{"compound": "Nb6SnC2P3", "space_group": "P-6m2", "method": "r2SCAN meta-GGA", "magnetic moment per formula unit [μB]": 0.00}
{"compound": "BaRu4Sb12", "space_group": "Im-3", "method": "r2SCAN meta-GGA", "magnetic moment per formula unit [μB]": 0.00}
{"compound": "Y2Cu2Cd", "space_group": "Cmmm", "method": "r2SCAN meta-GGA", "magnetic moment per formula unit [μB]": 0.00}
{"compound": "Bi3O2S3", "space_group": "I4/mmm", "method": "r2SCAN+rVV10", "magnetic moment per formula unit [μB]": 0.00}
{"compound": "Zn2SbNi3O8", "space_group": "R-3m", "method": "r2SCAN meta-GGA", "remark": "not the ground state", "magnetic moment per formula unit [μB]": 5.00}
{"compound": "Y3Sc7Ir4", "space_group": "C2/m", "method": "r2SCAN meta-GGA", "magnetic moment per formula unit [μB]": 0.00}
{"compound": "Ni4Mn3Fe", "space_group": "I4/mmm", "method": "r2SCAN-L", "magnetic moment per formula unit [μB]": 16.45}
{"compound": "K2Y3BO4N2", "space_group": "R-3m", "method": "r2SCAN0", "magnetic moment per formula unit [μB]": 0.00}
{"compound": "Mg7NiMn6O14", "space_group": "R-3", "method": "HSE06 hybrid DFT", "magnetic moment per formula unit [μB]": 0.00}
{"compound": "Mg5Ni9P7", "space_group": "P-6", "method": "GGA-PBE", "magnetic moment per formula unit [μB]": 0.00}
{"compound": "ScZrTe6", "space_group": "Pm", "method": "r2SCAN+D4", "magnetic moment per formula unit [μB]": 0.00}
{"compound": "CaGe4O9", "space_group": "P321", "method": "r2SCAN meta-GGA", "magnetic moment per formula unit [μB]": 0.00}
{"compound": "KAgSe", "space_group": "P4/nmm", "method": "GGA-PBE", "magnetic moment per formula unit [μB]": 0.00}
{"compound": "Ir4Rh5Ni", "space_group": "P4/mmm", "method": "HSE06 hybrid DFT", "remark": "another spin order may be lower", "magnetic moment per formula unit [μB]": 0.92}
{"compound": "Ge32PoSe31", "space_group": "Pm-3m", "method": "r2SCAN meta-GGA", "magnetic moment per formula unit [μB]": 0.00}
{"compound": "PdPt3S4", "space_group": "P42/m", "method": "HSEsol", "magnetic moment per formula unit [μB]": 0.00}
{"compound": "Cu2GaMnSe4", "space_group": "I-42m", "method": "r2SCAN meta-GGA", "magnetic moment per formula unit [μB]": 4.0}
{"compound": "Th2InSb", "space_group": "R-3m", "method": "r2SCAN+rVV10", "magnetic moment per formula unit [μB]": 0.00}
{"compound": "Ti4NbC4N", "space_group": "C2/m", "method": "r2SCAN meta-GGA", "magnetic moment per formula unit [μB]": 0.00}
{"compound": "SnMo3SiN5", "space_group": "P-31m", "method": "r2SCAN+rVV10", "magnetic moment per formula unit [μB]": 0.00}
{"compound": "chromium antimony triselenide", "space_group": "Pnma", "method": "r2SCAN+rVV10", "magnetic moment per formula unit [μB]": 3.0}
{"compound": "Mg2Pt", "space_group": "I4/mcm", "method": "r2SCAN+rVV10", "magnetic moment per formula unit [μB]": 0.00}
{"compound": "Ca12Gd5AlTa6O36", "space_group": "P-1", "method": "r2SCAN meta-GGA", "remark": "the magnetic order is undecided", "magnetic moment per formula unit [μB]": 35.00}
{"compound": "CaY4Si3", "space_group": "P-31m", "method": "r2SCAN meta-GGA", "magnetic moment per formula unit [μB]": 0.00}